formula; space group; method; remark; formation energy [eV/atom]
C15H18O4; P2_1; r²SCAN+rVV10; -; -0.27
SnBiSe3; P21/m; PET-OMat-S (machine-learned potential); -; -0.34
Pd4Pt2Au3; C2/m; r²SCAN; -; -0.03
Ti2V4Si3C3; C2/c; r²SCAN; -; -0.69
NaTaN2; R-3m; r²SCAN; -; -1.13
Ag2Ga3Sn3; C222; r²SCAN+SOC; -; 0.21
Ba6Ga3O; Cmc21; r²SCAN; -; -0.78
Bi3Ga5O12; Ia-3d; r²SCAN; -; -1.78
CaMgAu2Al; I-4m2; r²SCAN; -; -0.66
Pd3Al2; I4/mmm; r²SCAN+rVV10; doubtful: it includes the strain energy of another functional's geometry; -0.86
AlB5N6; R3; PET-OMAD-S (machine-learned potential); -; -1.22
BaGdCuO2(BO3); P4bm; r²SCAN; -; -2.72